Simulation summary

Compound & Symmetry & Functional & Result \\
\hline
tetragonal Pd$_{2}$TeI$_{2}$ & I4$_{1}$/amd & r²SCAN+rVV10 & cell volume V 818.6 Å³; number of formula units Z 4 \\
orthorhombic SrCdAlF$_{7}$ & Pbca & r²SCAN+rVV10 & unit cell volume (Z = 8) 983.2 Å³; volume per atom 12.29 Å³ \\
monoclinic Ti$_{3}$Co$_{2}$Ni & C2/c & DFT-r2SCAN & unit cell volume (24 atoms) 317.6 Å³ \\
cubic CaMgLa$_{2}$ & Fm$\bar{3}$m & MACE-MPA-0 (machine-learned potential) & volume of the conventional unit cell 547.6 Å³; number of atoms in the cell 16 \\
DyRu2BP & Cmcm & MACE-MPA-0 (machine-learned potential) & unit cell volume 301.6 Å³; number of formula units Z 4; volume per atom 15.08 Å³ \\
orthorhombic dipotassium ditelluride (KTe) & Pbam & PBEsol+D4+SOC & volume of the unit cell (8 atoms) 263.8 Å³ \\
tetragonal Zn$_{2}$GeS$_{4}$ & I$\bar{4}$2m & DFT-PBEsol & unit-cell volume (14 atoms) 289.2 Å³ \\
rhombohedral Hg$_{4}$AsSeI & R3m & r²SCAN+rVV10 & volume of the conventional unit cell (hexagonal axes, Z = 3) 697.2 Å³ \\